| compound | symmetry | functional | result |
|---|---|---|---|
| Mg2FeSbO6 | P2_1/m, monoclinic | r2SCAN+U | principal EFG component V_zz at the Fe site -4.21 ×10²¹ V/m²; iron electric field gradient (EFG) asymmetry parameter 0.54; principal EFG component V_zz at the Sb site 16.5 ×10²¹ V/m²; antimony electric field gradient (EFG) asymmetry parameter 0.25; magnitude of the Sb quadrupole coupling constant 216 MHz; maximum antimony nuclear quadrupole resonance (NQR) frequency 64.1 MHz |
| RnF4 | P21/c | r2SCAN+rVV10 | principal EFG component V_zz at the Rn site -554 ×10²¹ V/m²; radon electric field gradient (EFG) asymmetry parameter 0.01 |
| MgIn4Bi | Cmcm, orthorhombic | r²SCAN | principal EFG component V_zz at the Mg site 0.78 ×10²¹ V/m²; magnesium electric field gradient (EFG) asymmetry parameter 0.22; magnitude of the Mg quadrupole coupling constant 3.74 MHz; maximum magnesium nuclear quadrupole resonance (NQR) frequency 1.11 MHz; principal EFG component V_zz at the Bi site 15.9 ×10²¹ V/m²; bismuth electric field gradient (EFG) asymmetry parameter 0.66 |
| MnGa2O4 | Fd-3m | r2SCAN+U | principal EFG component V_zz at the Mn site 0.00 ×10²¹ V/m²; principal EFG component V_zz at the Ga site -2.93 ×10²¹ V/m²; gallium electric field gradient (EFG) asymmetry parameter 0.00; magnitude of the Ga quadrupole coupling constant 12.1 MHz; maximum gallium nuclear quadrupole resonance (NQR) frequency 6.05 MHz; principal EFG component V_zz at the O site -1.41 ×10²¹ V/m² |
| RhPt2Zn8 | Immm | r²SCAN | principal EFG component V_zz at the Rh site -1.42 ×10²¹ V/m² |
| MgPdZn6 | C2/m | r²SCAN | principal EFG component V_zz at the Mg site -1.22 ×10²¹ V/m²; magnesium electric field gradient (EFG) asymmetry parameter 0.12; magnitude of the Mg quadrupole coupling constant 5.87 MHz; maximum magnesium nuclear quadrupole resonance (NQR) frequency 1.76 MHz; principal EFG component V_zz at the Pd site 3.60 ×10²¹ V/m²; palladium electric field gradient (EFG) asymmetry parameter 0.24 |
| NiPd3Se4 | P4_2/m, tetragonal | r²SCAN | principal EFG component V_zz at the Ni site -9.71 ×10²¹ V/m²; nickel electric field gradient (EFG) asymmetry parameter 0.20; magnitude of the Ni quadrupole coupling constant 38.0 MHz; maximum nickel nuclear quadrupole resonance (NQR) frequency 19.1 MHz; principal EFG component V_zz at the Se site -9.69 ×10²¹ V/m²; selenium electric field gradient (EFG) asymmetry parameter 0.49 |
| NbAsO4 | Pna2_1, orthorhombic | r²SCAN | principal EFG component V_zz at the Nb site 15.7 ×10²¹ V/m²; niobium electric field gradient (EFG) asymmetry parameter 0.26; magnitude of the Nb quadrupole coupling constant 121 MHz; maximum niobium nuclear quadrupole resonance (NQR) frequency 20.1 MHz; principal EFG component V_zz at the As site -25.5 ×10²¹ V/m²; arsenic electric field gradient (EFG) asymmetry parameter 0.12 |
| BaCa2Pt7B2 | R-3m, rhombohedral | r²SCAN | principal EFG component V_zz at the Ba site 25.1 ×10²¹ V/m²; barium electric field gradient (EFG) asymmetry parameter 0.00; magnitude of the Ba quadrupole coupling constant 143 MHz; maximum barium nuclear quadrupole resonance (NQR) frequency 71.7 MHz; principal EFG component V_zz at the Ca site 0.04 ×10²¹ V/m² |
| ScIrPtGa | Pmmm, orthorhombic | r²SCAN | principal EFG component V_zz at the Sc site -2.60 ×10²¹ V/m²; scandium electric field gradient (EFG) asymmetry parameter 0.51; magnitude of the Sc quadrupole coupling constant 13.8 MHz; maximum scandium nuclear quadrupole resonance (NQR) frequency 2.88 MHz; principal EFG component V_zz at the Ga site -2.57 ×10²¹ V/m²; gallium electric field gradient (EFG) asymmetry parameter 0.61 |
| BaCdSbI | R-3m | r2SCAN+rVV10 | principal EFG component V_zz at the Sb site -7.32 ×10²¹ V/m²; antimony electric field gradient (EFG) asymmetry parameter 0.00; magnitude of the Sb quadrupole coupling constant 96.1 MHz; maximum antimony nuclear quadrupole resonance (NQR) frequency 28.8 MHz; principal EFG component V_zz at the I site 0.92 ×10²¹ V/m²; iodine electric field gradient (EFG) asymmetry parameter 0.00 |
| BaAg2As2 | I4/mmm | r²SCAN | principal EFG component V_zz at the As site 23.8 ×10²¹ V/m²; arsenic electric field gradient (EFG) asymmetry parameter 0.00; magnitude of the As quadrupole coupling constant 179 MHz; maximum arsenic nuclear quadrupole resonance (NQR) frequency 89.4 MHz |